{"formula": "anticotunnite lithium oxide", "case": "-0.5% [010] uniaxial strain", "xc": "rigid-ion Morse (force field)", "strain-induced change in total energy [meV/atom]": 0.070, "axial stress under uniaxial loading (tensile positive) [GPa]": -0.587}